Computed values

Compound & Space group & Functional & Computed monolayer energy gap [eV] & Computed Eg (monolayer, with SOC) [eV] \\
\hline
Pb4Bi2Te2Se5 & R-3m & r2SCAN+rVV10 & 0.82 & 0.29 \\